First-principles data

Within DFT (r2SCAN), trigonal Cu2Mg2Sr3As4 (space group P-3m1) is found to have a vibrational entropy at 50 K of 40 J/(mol K), a vibrational entropy at 100 K of 136 J/(mol K), a vibrational entropy at 200 K of 289 J/(mol K), a vibrational entropy at 298 K of 390 J/(mol K), a vibrational entropy at 600 K of 576 J/(mol K) and a vibrational entropy at 1000 K of 716 J/(mol K).
L12 AgPt3 (space group Pm-3m) was studied in DFT (r2SCAN), where its vibrational entropy at 50 K equals 22.8 J/(mol K), its vibrational entropy at 100 K equals 65.2 J/(mol K), its vibrational entropy at 200 K equals 125.2 J/(mol K), its vibrational entropy at 298 K equals 162.8 J/(mol K), its vibrational entropy at 600 K equals 231.6 J/(mol K) and its vibrational entropy at 1000 K equals 282.4 J/(mol K).
orthorhombic Tl2SbF5 (space group Cmcm) was studied in r2SCAN+rVV10, where its vibrational entropy at 50 K equals 66.4 J/(mol K), its vibrational entropy at 100 K equals 140.0 J/(mol K), its vibrational entropy at 200 K equals 243.2 J/(mol K), its vibrational entropy at 298 K equals 313.6 J/(mol K), its vibrational entropy at 600 K equals 447.2 J/(mol K) and its vibrational entropy at 1000 K equals 547.2 J/(mol K).
monoclinic Li2B6O9F2 (space group Cc) was studied in DFT (r2SCAN), where its vibrational entropy at 50 K equals 23 J/(mol K), its vibrational entropy at 100 K equals 68 J/(mol K), its vibrational entropy at 200 K equals 163 J/(mol K), its vibrational entropy at 298 K equals 253 J/(mol K), its vibrational entropy at 600 K equals 475 J/(mol K) and its vibrational entropy at 1000 K equals 684 J/(mol K).
monoclinic MnOF (space group C2/m) was studied in r2SCAN+U, where its vibrational entropy at 50 K equals 2.4 J/(mol K), its vibrational entropy at 100 K equals 12.3 J/(mol K), its vibrational entropy at 200 K equals 36.6 J/(mol K), its vibrational entropy at 298 K equals 57.6 J/(mol K), its vibrational entropy at 600 K equals 103.2 J/(mol K) and its vibrational entropy at 1000 K equals 139.8 J/(mol K).
Within DFT (r2SCAN), KCrSnS4 (space group Pm) is found to have a vibrational entropy at 50 K of 20.3 J/(mol K), a vibrational entropy at 100 K of 62.3 J/(mol K), a vibrational entropy at 200 K of 144.2 J/(mol K), a vibrational entropy at 298 K of 204.4 J/(mol K), a vibrational entropy at 600 K of 319.9 J/(mol K) and a vibrational entropy at 1000 K of 408.1 J/(mol K).
alpha-Mg3As2 was studied in DFT (r2SCAN), where its vibrational entropy at 50 K equals 12.5 J/(mol K), its vibrational entropy at 100 K equals 44.5 J/(mol K), its vibrational entropy at 200 K equals 105.5 J/(mol K), its vibrational entropy at 298 K equals 149.5 J/(mol K), its vibrational entropy at 600 K equals 232.5 J/(mol K) and its vibrational entropy at 1000 K equals 295.5 J/(mol K).
As measured, Fe2Ca3Si3O12 (Ia-3d) has a standard entropy of 316.4 J/(mol K) (andradite, 298 K, specific heat). andradite (Fe2Ca3Si3O12) was studied in r2SCAN+U, where its vibrational entropy at 50 K equals 8 J/(mol K), its vibrational entropy at 100 K equals 50 J/(mol K), its vibrational entropy at 200 K equals 176 J/(mol K), its vibrational entropy at 298 K equals 298 J/(mol K), its vibrational entropy at 600 K equals 578 J/(mol K) and its vibrational entropy at 1000 K equals 816 J/(mol K).
PbCu(SO4)(OH)2 (space group P21/m) was studied in r2SCAN+rVV10, where its vibrational entropy at 50 K equals 28 J/(mol K), its vibrational entropy at 100 K equals 72 J/(mol K), its vibrational entropy at 200 K equals 146 J/(mol K), its vibrational entropy at 298 K equals 207 J/(mol K), its vibrational entropy at 600 K equals 345 J/(mol K) and its vibrational entropy at 1000 K equals 465 J/(mol K).
Within DFT (r2SCAN), orthorhombic IrBa2O5 (space group Pnma) is found to have a vibrational entropy at 50 K of 23.2 J/(mol K), a vibrational entropy at 100 K of 68.8 J/(mol K), a vibrational entropy at 200 K of 146.4 J/(mol K), a vibrational entropy at 298 K of 207.2 J/(mol K), a vibrational entropy at 600 K of 331.2 J/(mol K) and a vibrational entropy at 1000 K of 429.6 J/(mol K).
orthorhombic AlLaBa2S5 (space group Cmc21) was studied in r2SCAN+rVV10, where its vibrational entropy at 50 K equals 36.0 J/(mol K), its vibrational entropy at 100 K equals 104.4 J/(mol K), its vibrational entropy at 200 K equals 218.7 J/(mol K), its vibrational entropy at 298 K equals 297.9 J/(mol K), its vibrational entropy at 600 K equals 448.2 J/(mol K) and its vibrational entropy at 1000 K equals 560.7 J/(mol K).
beta-AlGaO3 was studied in DFT (r2SCAN), where its vibrational entropy at 50 K equals 2.0 J/(mol K), its vibrational entropy at 100 K equals 11.5 J/(mol K), its vibrational entropy at 200 K equals 40.0 J/(mol K), its vibrational entropy at 298 K equals 69.5 J/(mol K), its vibrational entropy at 600 K equals 139.5 J/(mol K) and its vibrational entropy at 1000 K equals 199.0 J/(mol K).
orthorhombic PdCuO2 (space group Pmna) was studied in DFT (r2SCAN), where its vibrational entropy at 50 K equals 5.2 J/(mol K), its vibrational entropy at 100 K equals 20.4 J/(mol K), its vibrational entropy at 200 K equals 52.4 J/(mol K), its vibrational entropy at 298 K equals 80.0 J/(mol K), its vibrational entropy at 600 K equals 140.4 J/(mol K) and its vibrational entropy at 1000 K equals 188.8 J/(mol K).
Within r2SCAN+rVV10, cubic PrNaTe2 (space group Fd-3m) is found to have a vibrational entropy at 50 K of 30.4 J/(mol K), a vibrational entropy at 100 K of 78.0 J/(mol K), a vibrational entropy at 200 K of 140.0 J/(mol K), a vibrational entropy at 298 K of 178.8 J/(mol K), a vibrational entropy at 600 K of 247.6 J/(mol K) and a vibrational entropy at 1000 K of 298.4 J/(mol K).
Within DFT (r2SCAN), Ba3HfIr2O9 (space group P63/mmc) is found to have a vibrational entropy at 50 K of 32 J/(mol K), a vibrational entropy at 100 K of 106 J/(mol K), a vibrational entropy at 200 K of 248 J/(mol K), a vibrational entropy at 298 K of 358 J/(mol K), a vibrational entropy at 600 K of 591 J/(mol K) and a vibrational entropy at 1000 K of 776 J/(mol K).
Within DFT (r2SCAN), monoclinic SnEuF7 (space group P21) is found to have a vibrational entropy at 50 K of 23.4 J/(mol K), a vibrational entropy at 100 K of 74.7 J/(mol K), a vibrational entropy at 200 K of 169.2 J/(mol K), a vibrational entropy at 298 K of 240.3 J/(mol K), a vibrational entropy at 600 K of 383.4 J/(mol K) and a vibrational entropy at 1000 K of 495.0 J/(mol K).
orthorhombic CuLaBaSe3 (space group Pnma) was studied in r2SCAN+rVV10, where its vibrational entropy at 50 K equals 36.6 J/(mol K), its vibrational entropy at 100 K equals 101.4 J/(mol K), its vibrational entropy at 200 K equals 192.0 J/(mol K), its vibrational entropy at 298 K equals 249.0 J/(mol K), its vibrational entropy at 600 K equals 352.2 J/(mol K) and its vibrational entropy at 1000 K equals 427.8 J/(mol K).
Within DFT (r2SCAN), tetragonal InCuAg2S4 (space group I-4) is found to have a vibrational entropy at 50 K of 51.2 J/(mol K), a vibrational entropy at 100 K of 116.0 J/(mol K), a vibrational entropy at 200 K of 218.4 J/(mol K), a vibrational entropy at 298 K of 289.6 J/(mol K), a vibrational entropy at 600 K of 424.0 J/(mol K) and a vibrational entropy at 1000 K of 524.0 J/(mol K).
Within r2SCAN+U, V3O7 (space group C2/c) is found to have a vibrational entropy at 50 K of 9 J/(mol K), a vibrational entropy at 100 K of 38 J/(mol K), a vibrational entropy at 200 K of 109 J/(mol K), a vibrational entropy at 298 K of 172 J/(mol K), a vibrational entropy at 600 K of 315 J/(mol K) and a vibrational entropy at 1000 K of 433 J/(mol K).
Within DFT (r2SCAN), orthorhombic PtScP (space group Pnma) is found to have a vibrational entropy at 50 K of 11.4 J/(mol K), a vibrational entropy at 100 K of 31.8 J/(mol K), a vibrational entropy at 200 K of 67.8 J/(mol K), a vibrational entropy at 298 K of 93.6 J/(mol K), a vibrational entropy at 600 K of 143.4 J/(mol K) and a vibrational entropy at 1000 K of 180.9 J/(mol K).
Within DFT (r2SCAN), rhombohedral AgBS2 (space group R3c) is found to have a vibrational entropy at 50 K of 25.2 J/(mol K), a vibrational entropy at 100 K of 52.0 J/(mol K), a vibrational entropy at 200 K of 92.4 J/(mol K), a vibrational entropy at 298 K of 121.6 J/(mol K), a vibrational entropy at 600 K of 182.0 J/(mol K) and a vibrational entropy at 1000 K of 230.4 J/(mol K).
hexagonal SnCoZr (space group P-62m) was studied in DFT (r2SCAN), where its vibrational entropy at 50 K equals 7.8 J/(mol K), its vibrational entropy at 100 K equals 31.2 J/(mol K), its vibrational entropy at 200 K equals 71.7 J/(mol K), its vibrational entropy at 298 K equals 99.0 J/(mol K), its vibrational entropy at 600 K equals 149.7 J/(mol K) and its vibrational entropy at 1000 K equals 187.8 J/(mol K).
monoclinic SrSnP2O8 (space group C2/c) was studied in DFT (r2SCAN), where its vibrational entropy at 50 K equals 14 J/(mol K), its vibrational entropy at 100 K equals 55 J/(mol K), its vibrational entropy at 200 K equals 138 J/(mol K), its vibrational entropy at 298 K equals 209 J/(mol K), its vibrational entropy at 600 K equals 370 J/(mol K) and its vibrational entropy at 1000 K equals 509 J/(mol K).
Within r2SCAN+rVV10, orthorhombic antiperovskite Ba3SiO is found to have a vibrational entropy at 50 K of 39.0 J/(mol K), a vibrational entropy at 100 K of 91.0 J/(mol K), a vibrational entropy at 200 K of 163.5 J/(mol K), a vibrational entropy at 298 K of 210.0 J/(mol K), a vibrational entropy at 600 K of 295.5 J/(mol K) and a vibrational entropy at 1000 K of 358.5 J/(mol K).